{"compound": "Sm4Cd3", "space_group": "#139", "system": "along: 0 0 1", "method": "r²SCAN", "c-axis ideal tensile strength σ_ideal [GPa]": 2.37, "critical tensile strain ε_c at peak stress [%]": 10}